monoclinic AsBa₄Br₂S in P2/m by r²SCAN+rVV10 → volume-normalized absorption cross section of a small nanosphere in water (400–700 nm) 6.8 μm²/μm³, volume-normalized absorption cross section of a small nanosphere in water (700–1350 nm) 18 μm²/μm³
tetragonal CSe₄Y₅ in I4/m by r²SCAN → volume-normalized absorption cross section of a small nanosphere in water (400–700 nm) 15 μm²/μm³, volume-normalized absorption cross section of a small nanosphere in water (700–1350 nm) 25 μm²/μm³
TaPt2Zn2 in Cmmm by r²SCAN → volume-normalized absorption cross section of a small nanosphere in water (400–700 nm) 17 μm²/μm³, volume-normalized absorption cross section of a small nanosphere in water (700–1350 nm) 4.8 μm²/μm³
tetragonal titanium vanadium zinc nitride Ti₂VZnN in P4/mmm by r²SCAN → volume-normalized absorption cross section of a small nanosphere in water (400–700 nm) 13 μm²/μm³, volume-normalized absorption cross section of a small nanosphere in water (700–1350 nm) 3.4 μm²/μm³
hexagonal Sc-Cr-Ga compound Sc₂CrGa₃ in P6₃/mmc by r²SCAN → volume-normalized absorption cross section of a small nanosphere in water (400–700 nm) 14 μm²/μm³, volume-normalized absorption cross section of a small nanosphere in water (700–1350 nm) 4.1 μm²/μm³
orthorhombic niobium arsenide NbAs in Cmcm by r²SCAN → volume-normalized absorption cross section of a small nanosphere in water (400–700 nm) 12 μm²/μm³, volume-normalized absorption cross section of a small nanosphere in water (700–1350 nm) 4.8 μm²/μm³
orthorhombic Sc-Ru-Pt compound Sc₆Ru₅Pt in Cmmm by r²SCAN → volume-normalized absorption cross section of a small nanosphere in water (400–700 nm) 16 μm²/μm³, volume-normalized absorption cross section of a small nanosphere in water (700–1350 nm) 8.7 μm²/μm³
monoclinic Pd-Zn compound Pd₅Zn in C2/m by r²SCAN → volume-normalized absorption cross section of a small nanosphere in water (400–700 nm) 18 μm²/μm³, volume-normalized absorption cross section of a small nanosphere in water (700–1350 nm) 3.5 μm²/μm³
tetragonal Sr-Pt-In-Sn compound Sr₂Pt₃InSn₄ in P4̄m2 by r²SCAN → volume-normalized absorption cross section of a small nanosphere in water (400–700 nm) 23 μm²/μm³, volume-normalized absorption cross section of a small nanosphere in water (700–1350 nm) 7.3 μm²/μm³
tetragonal lead americium oxide PbAm₂O₂ in I4/mmm by r²SCAN → volume-normalized absorption cross section of a small nanosphere in water (400–700 nm) 36 μm²/μm³, volume-normalized absorption cross section of a small nanosphere in water (700–1350 nm) 8.5 μm²/μm³
monoclinic Ca-Rh-Ga compound Ca₂RhGa₂ in C2/m by r²SCAN → volume-normalized absorption cross section of a small nanosphere in water (400–700 nm) 25 μm²/μm³, volume-normalized absorption cross section of a small nanosphere in water (700–1350 nm) 6.1 μm²/μm³
tetragonal Y-Zr-Cu compound Y₄ZrCu₅ in P4/mmm by r²SCAN → volume-normalized absorption cross section of a small nanosphere in water (400–700 nm) 27 μm²/μm³, volume-normalized absorption cross section of a small nanosphere in water (700–1350 nm) 7.2 μm²/μm³
tetragonal ordered ZnIn₀.₅Ga₄.₅ in I4₁/amd by r²SCAN → volume-normalized absorption cross section of a small nanosphere in water (400–700 nm) 3.8 μm²/μm³, volume-normalized absorption cross section of a small nanosphere in water (700–1350 nm) 1.1 μm²/μm³
hexagonal La-Pt-In compound LaPt₃In₃ in P6₃/m by r²SCAN → volume-normalized absorption cross section of a small nanosphere in water (400–700 nm) 20 μm²/μm³, volume-normalized absorption cross section of a small nanosphere in water (700–1350 nm) 5.0 μm²/μm³
Ba2Au2P in C2/m by r²SCAN+rVV10 → volume-normalized absorption cross section of a small nanosphere in water (400–700 nm) 16 μm²/μm³, volume-normalized absorption cross section of a small nanosphere in water (700–1350 nm) 4.9 μm²/μm³
Rb3Sb2OCl10 in I4/mmm by r²SCAN+rVV10 → volume-normalized absorption cross section of a small nanosphere in water (400–700 nm) 2.1 μm²/μm³, volume-normalized absorption cross section of a small nanosphere in water (700–1350 nm) 4.0 μm²/μm³
ScCoGa4 in Cmcm by r²SCAN → volume-normalized absorption cross section of a small nanosphere in water (400–700 nm) 11 μm²/μm³, volume-normalized absorption cross section of a small nanosphere in water (700–1350 nm) 4.3 μm²/μm³
hexagonal Sc-Rh compound Sc₅Rh₃ in P6₃/mcm by r²SCAN → volume-normalized absorption cross section of a small nanosphere in water (400–700 nm) 13 μm²/μm³, volume-normalized absorption cross section of a small nanosphere in water (700–1350 nm) 4.8 μm²/μm³
orthorhombic Ag-Al compound Ag₃Al in Imm2 by r²SCAN → volume-normalized absorption cross section of a small nanosphere in water (400–700 nm) 20 μm²/μm³, volume-normalized absorption cross section of a small nanosphere in water (700–1350 nm) 3.3 μm²/μm³
HfZrRh in P4/nmm by r²SCAN → volume-normalized absorption cross section of a small nanosphere in water (400–700 nm) 13 μm²/μm³, volume-normalized absorption cross section of a small nanosphere in water (700–1350 nm) 5.1 μm²/μm³
tetragonal barium silver telluride Ba₂AgTe₄ in P4̄m2 by r²SCAN+rVV10 → volume-normalized absorption cross section of a small nanosphere in water (400–700 nm) 24 μm²/μm³, volume-normalized absorption cross section of a small nanosphere in water (700–1350 nm) 5.7 μm²/μm³
cubic gold antimonide AuSb in Fm3̄m by r²SCAN → volume-normalized absorption cross section of a small nanosphere in water (400–700 nm) 7.7 μm²/μm³, volume-normalized absorption cross section of a small nanosphere in water (700–1350 nm) 1.6 μm²/μm³
Ti2MoAl3 in Cmmm by r²SCAN → volume-normalized absorption cross section of a small nanosphere in water (400–700 nm) 14 μm²/μm³, volume-normalized absorption cross section of a small nanosphere in water (700–1350 nm) 5.2 μm²/μm³
La2GaGe3 in Fmmm by r²SCAN → volume-normalized absorption cross section of a small nanosphere in water (400–700 nm) 18 μm²/μm³, volume-normalized absorption cross section of a small nanosphere in water (700–1350 nm) 4.8 μm²/μm³